Calculations on C8H8OS2 [P21] with r2SCAN+rVV10 yield a bulk over shear modulus of 1.94, a longitudinal sound speed of 3.68 km/s, a transverse sound speed of 2.03 km/s, a mean sound speed of 2.26 km/s, a Debye temperature of 311 K and a minimum lattice thermal conductivity of 0.92 W/(m K).

With r²SCAN, we obtain for Ir2MgMo [P4/mmm] (remark: metallic, and in good metals electrons carry most of the heat) a bulk over shear modulus of 1.68, a longitudinal sound speed of 5.15 km/s, a transverse sound speed of 2.97 km/s, a mean sound speed of 3.30 km/s, a Debye temperature of 399 K and a minimum lattice thermal conductivity of 1.0 W/(m K).

With r²SCAN, we obtain for Cu7Ge3 [C2/m] (remark: metallic, and in good metals electrons carry most of the heat) a bulk over shear modulus of 3.77, a longitudinal sound speed of 4.58 km/s, a transverse sound speed of 2.03 km/s, a mean sound speed of 2.29 km/s, a Debye temperature of 291 K and a minimum lattice thermal conductivity of 0.88 W/(m K).

Calculations on GaMgY [P-62m] with r²SCAN (remark: metallic, and in good metals electrons carry most of the heat) yield a bulk over shear modulus of 1.20, a longitudinal sound speed of 5.49 km/s, a transverse sound speed of 3.44 km/s, a mean sound speed of 3.79 km/s, a Debye temperature of 400 K and a minimum lattice thermal conductivity of 0.86 W/(m K).